monoclinic Rh4IrPt3 (space group C2/m, no. 12) was studied in r2SCAN meta-GGA, where its interband ε2 at 3 eV equals 14 and its interband ε2 at 5 eV equals 4.0.
Within r2SCAN meta-GGA, tetragonal ZrZnGe (space group P4/nmm, no. 129) is found to have an interband ε2 at 0.5 eV of 47, an interband ε2 at 0.75 eV of 41, an interband ε2 at 1 eV of 31, an interband ε2 at 1.25 eV of 25, an interband ε2 at 1.5 eV of 22 and an interband ε2 at 2 eV of 18.
La3Rh2Pt7 (space group R-3m) was studied in r2SCAN meta-GGA, where its interband ε2 at 3 eV equals 15 and its interband ε2 at 5 eV equals 7.9.
Within r2SCAN meta-GGA, monoclinic Sc3Ti2TaN6 (space group C2/m, no. 12) is found to have an interband ε2 at 0.5 eV of 37, an interband ε2 at 0.75 eV of 8.1, an interband ε2 at 1 eV of 12, an interband ε2 at 1.25 eV of 13, an interband ε2 at 1.5 eV of 6.1 and an interband ε2 at 2 eV of 3.0.
Within r2SCAN meta-GGA, MoRuP2 (space group P63/mmc) is found to have an interband ε2 at 3 eV of 18 and an interband ε2 at 5 eV of 12.
Within r2SCAN meta-GGA, rhombohedral Ca4ZnIn2 (space group R-3m, no. 166) is found to have an interband ε2 at 3 eV of 6.6 and an interband ε2 at 5 eV of 3.0.
cubic Y2IrCu (space group Fm-3m, no. 225) was studied in r2SCAN meta-GGA, where its interband ε2 at 0.5 eV equals 56, its interband ε2 at 0.75 eV equals 62, its interband ε2 at 1 eV equals 19, its interband ε2 at 1.25 eV equals 11, its interband ε2 at 1.5 eV equals 10 and its interband ε2 at 2 eV equals 8.7.
tetragonal La2MgRh4Bi3 (space group P-4m2, no. 115) was studied in r2SCAN meta-GGA, where its interband ε2 at 3 eV equals 11 and its interband ε2 at 5 eV equals 7.6.
orthorhombic HfPt2Au (space group Pmmn, no. 59) was studied in r2SCAN meta-GGA, where its interband ε2 at 0.5 eV equals 17, its interband ε2 at 0.75 eV equals 21, its interband ε2 at 1 eV equals 20, its interband ε2 at 1.25 eV equals 20, its interband ε2 at 1.5 eV equals 21 and its interband ε2 at 2 eV equals 20.
tetragonal La2Cu3Ga4Al (space group P-4m2, no. 115) was studied in r2SCAN meta-GGA, where its interband ε2 at 0.5 eV equals 62, its interband ε2 at 0.75 eV equals 34, its interband ε2 at 1 eV equals 25, its interband ε2 at 1.25 eV equals 20, its interband ε2 at 1.5 eV equals 18 and its interband ε2 at 2 eV equals 18.
tetragonal Mg4CuAu5 (space group P4/mmm, no. 123) was studied in r2SCAN meta-GGA, where its interband ε2 at 3 eV equals 4.1 and its interband ε2 at 5 eV equals 3.0.